Computed values

## AlPd3Ba3 (space group Cmcm)
r2SCAN meta-GGA results
ρλ along the worst axis: 62.7 ×10⁻¹⁶ Ω m²